Simulation summary

Y(CN2)F in P21/m, F on N's site, site 2e at 0.14 0.25 0.88, in equilibrium with the phases into which the crystal would decompose by r2SCAN with HSE06 band edges (remark: further charges may be stable) => defect formation enthalpy with the Fermi energy at midgap 1.92 eV
MnGaTeO6 in C2/c by r2SCAN+U => magnetic Curie temperature 40 K, magnetic ordering temperature in the mean-field approximation 58 K, Curie-Weiss temperature θ<sub>CW</sub> 58 K, magnon band width 16 meV, spin-wave stiffness coefficient 29 meV Å², micromagnetic exchange constant 0.48 pJ/m
TaBiPb<sub>2</sub>O<sub>6</sub> in P4/mmm, tetragonal by MACE-MPA-0 (machine-learned potential) => formation energy per atom -1.69 eV per atom
Ge5SSe3Te in R3m, -0.5% biaxial strain in the (0001) plane by HSE06 => calculated energy band gap 0.44 eV
amorphous germanium-tellurium-selenium (5 at.% Ge, 55 at.% Te and 40 at.% Se) by r2SCAN+rVV10 (remark: a learned potential made the glass; its conductivities tend to be high) => glass-limit thermal conductivity at room temperature from Cahill's formula 0.23 W/m-K, high-temperature minimum thermal conductivity (Cahill model) 0.24 W/m-K, longitudinal speed of sound 2.15 km s⁻¹, shear wave velocity 1.14 km s⁻¹
FeLi<sub>4</sub>N<sub>2</sub> in P-1, triclinic by r2SCAN => maximum spin moment within an atomic sphere 2.30 μB
Ru3Si in Fm-3m by LDA => DOS near E<sub>F</sub> (about ±0.2 eV) 1.700 states/eV per atom, mean magnitude of the group velocity on the Fermi surface 2.016 10⁵ m/s, DOS spin polarization near E<sub>F</sub> 6.67 %, maximum site-projected spin moment 0.507 μB
Ta<sub>2</sub>K<sub>3</sub>O<sub>7</sub> in I4/mmm, tetragonal by r2SCAN => crystallographic density D<sub>x</sub> 5.66 g/cm^3, energy above the lowest-energy combination of other phases 63 meV/atom, cohesive energy 5.79 eV per atom, total density of states (TDOS) at E<sub>F</sub> 0.17 per eV per atom
Sc<sub>2</sub>MgSiS<sub>6</sub> in R-3, rhombohedral by PBEsol (remark: doubtful) => electron band mass 0.74 m_e
ThSiH in Cmcm by r2SCAN => shortest Th–H distance 2.42 angstrom, NN Si–Si separation 2.43 angstrom
NbP<sub>2</sub>NCl<sub>12</sub> in C2/c, monoclinic by HSE06 => calculated energy band gap 3.58 eV
Ba2Y(CO3)2F3 in Pbcn by r2SCAN => electron Fröhlich coupling constant 8.98, effective longitudinal optical phonon frequency 46 meV
InY<sub>2</sub>N in Cmcm, orthorhombic by mBEEF (remark: doubtful: it includes the strain energy of another functional's geometry) => formation energy per atom -1.20 eV per atom
Cr<sub>2</sub>VNb<sub>2</sub>N<sub>5</sub> in R3m, rhombohedral by PBEsol (remark: doubtful: the average over energy may be far from the value at the Fermi level itself, and can even change the other way) => DOS near E<sub>F</sub> (about ±0.2 eV) 0.498 states/eV per atom
Bi<sub>6</sub>AgS<sub>9</sub> in C2/m, monoclinic by r2SCAN+rVV10 => mean Bader basin volume V<sub>Bader</sub> of Ag 19.2 Å3, mean Bader basin volume V<sub>Bader</sub> of Bi 23.3 Å3, mean Bader basin volume V<sub>Bader</sub> of S 26.9 Å3
Tl3MoF7 in Cm by r2SCAN+U => mean combined spin moment of each Mo atom and the polarization it induces 2 μB
Y<sub>3</sub>LuO<sub>6</sub> in C2, monoclinic by r2SCAN => vibrational Helmholtz energy A<sub>vib</sub> at 50 K 59 meV/atom, vibrational Helmholtz energy A<sub>vib</sub> at 100 K 58 meV/atom, vibrational Helmholtz energy A<sub>vib</sub> at 200 K 49 meV/atom, vibrational Helmholtz energy A<sub>vib</sub> at 298 K 31 meV/atom, vibrational Helmholtz energy A<sub>vib</sub> at 600 K -59 meV/atom, vibrational Helmholtz energy A<sub>vib</sub> at 1000 K -235 meV/atom
Ba<sub>2</sub>SbTe<sub>5</sub> in I4mm, tetragonal by r2SCAN+rVV10 (remark: metallic, and in good metals electrons carry most of the heat) => K/G 2.28, longitudinal sound velocity v<sub>L</sub> 3.25 km s⁻¹, transverse speed of sound 1.71 km s⁻¹, Debye sound velocity v<sub>D</sub> 1.91 km s⁻¹, Debye temperature 170 K, minimum lattice thermal conductivity 0.33 W/m-K
PaAg<sub>2</sub>F<sub>8</sub> in Fmm2, orthorhombic by HSE06 => size of the largest magnetic moment inside any silver atomic sphere 0.47 μB, size of the largest magnetic moment inside any fluorine atomic sphere 0.12 μB
Co<sub>3</sub>CeB<sub>2</sub> in P6/mmm, hexagonal, (10-11) surface by RPBE => ΔE<sub>ads</sub> of undissociated N<sub>2</sub> at the RPBE level -0.96 eV
hexagonal WSe<sub>2</sub> (0001)/trigonal Mg<sub>3</sub>Sb<sub>2</sub> (0001) heterointerface by r2SCAN+rVV10 with HSE06 band edges => E<sub>v</sub>(film) - E<sub>v</sub>(substrate) -1.01 eV, E<sub>c</sub>(film) - E<sub>c</sub>(substrate) -0.110 eV
chalcostibite CuSbS<sub>2</sub>, F-for-S substitution (FS), 4c site (0.38, 0.25, 0.6), most favorable growth conditions for this defect by r2SCAN+rVV10 with HSE06 band edges (remark: further charges may be stable) => defect formation enthalpy with the Fermi energy at midgap 1.19 eV
Li<sub>6</sub>HoB<sub>3</sub>O<sub>9</sub> in P2<sub>1</sub>/c, monoclinic, N-for-O substitution (NO), on the 4e position, fractional coordinates 0.35, 0.69, 0.16 by r2SCAN with HSE06 band edges => ZPL of the conduction-band-to-defect transition (initial charge state 0) 4.10 eV, relaxation energy E<sub>rel</sub> (electron capture, initial charge 0) 1.47 eV, average phonon energy for electron capture in charge state 0 82 meV, Huang–Rhys factor S (lower bound, electron capture, q = 0) 17.9, classical electron capture barrier for charge state 0 1.17 eV, free-to-bound emission peak (radiative electron capture, initial q = 0) 2.63 eV
AlGa<sub>2</sub>Cu<sub>3</sub> in P4/mmm, tetragonal by PBEsol => formation energy per atom -0.07 eV per atom
Cu<sub>2</sub>Li<sub>3</sub>O<sub>4</sub> in C2/m, monoclinic by r2SCAN => bulk modulus B 73 GPa
Sb<sub>2</sub>S<sub>3</sub> in P2<sub>1</sub>/m, monoclinic, (011) surface, 2 Sb termination above S by r2SCAN+rVV10 => shift of the outer Sb atoms toward the vacuum, relative to the slab midplane -0.27 angstrom
AuPb<sub>2</sub>I<sub>7</sub> in P-1, triclinic by r2SCAN+SOC (remark: The undoped crystal's own electrons and holes change the coefficient by 10 μV/K or more up to 10¹⁸ per cm³ at 600 K and up to 10¹⁹ at 900 K, and the second set's often at heavier doping and lower temperature too. Those values, of which some even have their sign reversed, hang on the gap, and on giving electrons and holes the same relaxation time. r2SCAN usually makes a gap too narrow. HSE06 gives these bands a gap of 1.29 eV) => undoped conductivity σ divided by scattering time τ at 600 K 0.0036 ×10¹⁸ per Ω m s, undoped conductivity σ divided by scattering time τ at 900 K 0.094 ×10¹⁸ per Ω m s
orthorhombic ScLaO<sub>3</sub> in Pnma, orthorhombic, Mg-for-La substitution (MgLa) by r2SCAN with HSE06 band edges => ZPL of the conduction-band-to-defect transition (initial charge state 0) 5.09 eV, relaxation energy E<sub>rel</sub> (electron capture, initial charge 0) 1.01 eV, average phonon energy for electron capture in charge state 0 52 meV, Huang–Rhys factor S (lower bound, electron capture, q = 0) 19.4, classical electron capture barrier for charge state 0 4.11 eV, free-to-bound emission peak (radiative electron capture, initial q = 0) 4.08 eV
Ga<sub>5</sub>O<sub>8</sub>H in P6<sub>3</sub>mc, hexagonal by r2SCAN => conduction-band density-of-states effective mass 0.27 m_e, CB effective density of states at room temperature 3.6e+18 cm⁻³, energy offset of the second conduction band from the first 1.93 eV, m<sub>h</sub>* 4.5 m_e, valence band DOS mass 7.1 m_e, N<sub>v</sub> at room temperature 4.7e+20 cm⁻³
MgCN<sub>2</sub> in P6<sub>3</sub>/mmc, hexagonal, under an applied pressure of 4.5 GPa by DD-RSH-CAM => calculated smallest direct gap 6.902 eV
InGeS<sub>3</sub> in P-31m, trigonal by r2SCAN+rVV10 => constant-volume specific heat capacity at 298 K 0.396 kJ/(kg K)
C<sub>12</sub>H<sub>12</sub>Br<sub>2</sub>CdN<sub>4</sub>O<sub>6</sub> in Fdd2, orthorhombic by r2SCAN+rVV10 => c-axis hole mass m<sub>h</sub>,c 0.46 m_e, hole effective mass along a 49 m_e